DFT results

We ran r2SCAN+U shifted to the HSE06 gap on MoHg$_3$Se$_2$F$_6$ (P-1, no. 2) and found that its n(0) is 2.18, its clamped-ion dielectric permittivity ε(∞) is 4.77, its refractive index at a wavelength of 589 nm is 2.32, its zero-frequency electronic birefringence Δn(0) is 0.273, its birefringence value (Δn) at λ = 589 nm is 0.338 and its lowest photon energy with direct absorption coefficient α$_{dir}$ ≥ 1 μm⁻¹ is 2.71 eV.

We ran r2SCAN on ZnSr$_2$P$_2$ (I4/mmm, no. 139) and found that its net magnetization is 0.00 μB/atom.

When NiZrSi (P2$_1$/m, no. 11) is calculated with r2SCAN, the free-carrier plasma frequency is 1.55 eV, the r.m.s. Fermi speed is 2.04 ×10⁵ m/s, the bulk resistivity × electron mean free path is 44.6 ×10⁻¹⁶ Ω m², the plasma frequency along the direction where it is lowest is 1.07 eV, the ω$_p$,max is 2.06 eV and the product of resistivity and electron mean free path along the most favourable axis is 27.8 ×10⁻¹⁶ Ω m².

We ran r2SCAN on Ag$_5$Pd$_2$La$_4$ (P2/m, no. 10) and found that its 5d-projected local density of states at the Fermi level per eV per lanthanum atom is 1.13, its 4f-projected local density of states at the Fermi level per eV per lanthanum atom is 0.11, its 4d-projected local density of states at the Fermi level per eV per palladium atom is 0.12 and its 4d-projected local density of states at the Fermi level per eV per silver atom is 0.046.

When MoSrO$_4$ (Cmcm, no. 63) is calculated with r2SCAN, the unsigned quadrupole coupling constant (QCC) of Mo is 1.79 MHz and the highest pure quadrupole resonance frequency of molybdenum is 0.533 MHz.

When Au$_2$YSi$_2$ (I4/mmm, no. 139) is calculated with r2SCAN, the dω/dP of the highest-frequency phonon is 7.1 cm-1/GPa, the mode Grüneisen parameter of the highest-frequency phonon is 1.86, the lowest Grüneisen parameter among modes from 50 cm-1 upward is 1.67 and the modulus of volume elasticity is 126 GPa.

When Ta$_2$Zn$_4$O$_9$ (P-3c1, no. 165) is calculated with a fit to the RPA's screening (on r2SCAN's bands), the inverse screening length μ is 1.44 Å⁻¹.

When Pd$_2$Te (Pnma, no. 62) is calculated with r2SCAN, the ρ$_{calc}$ is 9.89 g/cc, the energy above the convex hull of competing phases is 30 meV per atom, the cohesive energy is 3.80 eV per atom and the electronic DOS g(E$_F$) is 0.49 per eV per atom.

When Cu3(TeO3)2Br2 (C2/m) is calculated with r2SCAN+rVV10, the m$_e$* along b is 0.76 m₀, the electron m* at 5° relative to [101] is 2.6 m₀ and the electron m* at 13° relative to [10−1] is 6.9 m₀.

When the (0001) surface of Sn$_3$AlZr$_5$ (P6$_3$/mcm, no. 193) (top layer half a layer of Zr$_2$Al, then Zr$_3$Sn$_3$) is calculated with r2SCAN, the direction-averaged surface stress (tensile positive) is 1.5 N/m.

We ran r2SCAN on LaCo5Zn7 (Imm2) and found that its free-carrier plasma frequency is 3.40 eV, its r.m.s. Fermi speed is 3.60 ×10⁵ m/s, its bulk resistivity × electron mean free path is 17.4 ×10⁻¹⁶ Ω m², its plasma frequency along the direction where it is lowest is 2.88 eV, its ω$_p$,max is 3.78 eV and its product of resistivity and electron mean free path along the most favourable axis is 15.2 ×10⁻¹⁶ Ω m².

We ran r2SCAN+rVV10 on Rb4Cl3F (Cmmm) and found that its mean atomic volume is 31.7 Å^3/atom.